Simulation summary

Formula; Symmetry; Functional; Remark; Result
UAs2 (uranium diarsenide); Pnma; DFT-HSE06; -; total magnetic moment per formula unit 2.01 μB
Fe5 Ni1; Cmmm; DFT-PBE; -; magnetic moment per formula unit 13.73 μB
GaSi3P; Pmn21; DFT-r2SCAN; -; magnetic moment 0.00 μB per formula unit
LiNi7Mo8O32; P2; DFT-r2SCAN; -; total spin moment 0.00 μB per formula unit
Co1 Pt1 Ti1 Zn1; F-43m; DFT-r2SCAN; -; net magnetic moment 0.00 μB per formula unit
ZnInGaO4; C2/m; DFT-r2SCAN; -; total magnetic moment per formula unit 0.00 μB
F5 N1 Re1; P-1; r2SCAN+rVV10; -; total spin moment 0.00 μB per formula unit
Cu4 Ti3; I4/mmm; DFT-PBEsol; -; net moment per formula unit 0.37 μB
MnSe2; Cmmm; DFT-PBEsol; -; total magnetic moment per formula unit 0.00 μB
Ni4Au; Immm; DFT-PBEsol; another spin order may be lower; total magnetic moment 2.24 μB per formula unit
Ag1 H2 Pd1; R-3m; DFT-PBEsol; -; total magnetic moment per formula unit 0.00 μB
Bi1 Nb2 O8 Sc1; C2; DFT-r2SCAN; -; net moment 0.00 μB/formula unit